[r²SCAN] B20 RuGe (P213): unit-cell volume (Z = 4) = 114.6 Å³
[r²SCAN] K2SiS4 (P-1): unit-cell volume = 375.6 Å³, number of atoms in the cell = 14, volume per atom = 26.83 Å³
[r2SCAN+D3(BJ)] Si2STe2Se (Cm): unit-cell volume = 374.8 Å³, number of atoms in the cell = 12
[PET-OMat-S+D3(BJ) (machine-learned potential)] PtS2 (P-3m1): unit-cell volume (Z = 1) = 51.75 Å³, volume per atom = 17.25 Å³
[r²SCAN] ZrZnGa2 (P4/mmm): unit cell volume = 66.07 Å³, number of atoms in the cell = 4
[r²SCAN] CaYCu2O4 (I4/mmm): unit cell volume = 187.2 Å³, number of atoms in the cell = 16
[r²SCAN] RbNaCu6S4 (Cm): unit cell volume = 838.6 Å³, number of formula units Z = 4
[PBEsol] Be2ZnCd3Se6 (P1): unit cell volume (12 atoms) = 274.6 Å³
[r²SCAN] Ti4NbRu5 (P4/mmm): cell volume V = 146.6 Å³, number of atoms in the cell = 10, volume per atom = 14.66 Å³
[r2SCAN+U] Ag3V2F14 (R-3m): cell volume (hexagonal axes, Z = 3) = 783.8 Å³, volume per atom = 13.75 Å³
[PBEsol] TaW2O8 (Amm2): unit-cell volume (22 atoms) = 255.6 Å³
[PBEsol] Pd2CuIn (P4/mmm): unit cell volume (Z = 1) = 59.85 Å³
[PET-OMat-S (machine-learned potential)] BaSrNiAsO6 (P4/nmm): unit-cell volume (Z = 2) = 251.9 Å³
[r2SCAN+rVV10] Cs2BiSb (P2_12_12_1): volume of the conventional unit cell (Z = 4) = 763.7 Å³, volume per atom = 47.73 Å³
[r²SCAN] CrV2Te4 (C2/m): cell volume V = 344.7 Å³, number of atoms in the cell = 14, volume per atom = 24.62 Å³
[PET-OMat-S (machine-learned potential)] LaOs2In2B (P4/mmm): unit cell volume (6 atoms) = 114.5 Å³
[rev-vdW-DF2] TaMoS4 (P-6m2): unit cell volume (6 atoms) = 111.7 Å³
[PET-OMat-S (machine-learned potential)] MnFe2Ge (Fm-3m): cell volume V = 183.3 Å³, number of atoms in the cell = 16
[r²SCAN] Sr2InNbO6 (P2_1/c): cell volume (Z = 2) = 268.6 Å³, volume per atom = 13.43 Å³
[r²SCAN] ScRh3Sb (I4mm): cell volume (Z = 2) = 182.9 Å³
[r2SCAN+U+rVV10] HgVSbCl6 (P312): unit cell volume (9 atoms) = 299.7 Å³, volume per atom = 33.30 Å³
[SevenNet-0 (machine-learned potential)] KCuMnN2 (P-4m2): unit cell volume = 72.62 Å³, number of atoms in the cell = 5
[r²SCAN] Ba4Pt (P2/m): unit cell volume (Z = 1) = 274.3 Å³
[r2SCAN-L] InAlGa2N3As (Pm): cell volume (Z = 1) = 118.1 Å³